First-principles data

- Ba2ZnS3 in Pnma: r2SCAN density ρ 4.49 g/cm^3, formation energy ΔEcp relative to the most competing phases -15 meV atom⁻¹, cohesive energy 4.35 eV/atom; vs observed: density 4.5 g/cm³ (orthorhombic, experimental)
- ZnFeF5 in P-1: r2SCAN+U density ρ 4.09 g/cm^3
- amorphous antimony-selenium-sulfur (11 at.% Sb, 16 at.% Se and 73 at.% S): r2SCAN+rVV10 density ρ 2.927 g/cm^3, bond length (mean) 2.248 Å
- AsSF in P212121: r2SCAN+rVV10 density ρ 3.63 g/cm^3, formation energy ΔEcp relative to the most competing phases 55 meV atom⁻¹, cohesive energy 3.40 eV/atom
- amorphous iron-germanium-boron-carbon (56 at.% Fe, 11 at.% Ge, 27 at.% B and 6 at.% C): r2SCAN (remark: a learned potential made the glass) density ρ 7.01 g/cm^3
- Sr2SnI3 in P-3m1: r2SCAN+rVV10 density ρ 4.50 g/cm^3, formation energy ΔEcp relative to the most competing phases 22 meV atom⁻¹, cohesive energy 3.54 eV/atom
- amorphous Ge18In16Se37S29: r2SCAN+rVV10 (remark: a learned potential made the glass) density ρ 4.18 g/cm^3
- LiMgPtSn in F-43m: r2SCAN+rVV10 density ρ 8.67 g/cm^3, formation energy ΔEcp relative to the most competing phases -47 meV atom⁻¹, cohesive energy 3.96 eV/atom, electronic density of states at the Fermi level N(EF) 0.26 per eV per atom
- BaLaAlTiO6 in F-43m: r2SCAN density ρ 6.28 g/cm^3, formation energy ΔEcp relative to the most competing phases 54 meV atom⁻¹, cohesive energy 6.59 eV/atom
- PbSnTe2 in P4/mmm: HSE06 density ρ 7.232 g/cm^3, mean nearest-neighbor separation 3.217 Å
- half-Heusler ZrNiGe in F-43m: r2SCAN density ρ 7.36 g/cm^3, formation energy ΔEcp relative to the most competing phases -96 meV atom⁻¹, cohesive energy 5.60 eV/atom
- Sr2CuTaO6 in C2/m: r2SCAN+U density ρ 7.02 g/cm^3, formation energy ΔEcp relative to the most competing phases 25 meV atom⁻¹
- a-Hf-Sc-Si-Al-O (cation ratio Hf:Sc:Si:Al = 56:25:11:8): r2SCAN+rVV10 (remark: a learned potential made the glass) density ρ 7.000 g/cm^3, Young's modulus of elasticity 126.389 GPa, average coordination number of the cations 5.838, bond length (mean) 2.050 Å, energy of formation ΔEf -3.604 eV/atom
- LiAlSi2N4 in Pc: r2SCAN+rVV10 density ρ 3.14 g/cm^3, formation energy ΔEcp relative to the most competing phases 1 meV atom⁻¹, cohesive energy 5.72 eV/atom
- Cd4ZnS5 in R3m: r2SCAN+rVV10 density ρ 4.70 g/cm^3, formation energy ΔEcp relative to the most competing phases 23 meV atom⁻¹, cohesive energy 3.03 eV/atom
- amorphous Si54Mg46 oxide: r2SCAN+rVV10 (remark: a learned potential made the glass) density ρ 2.703 g/cm^3, Young's modulus of elasticity 90.883 GPa, average coordination number of the cations 4.359, bond length (mean) 1.830 Å, energy of formation ΔEf -2.986 eV/atom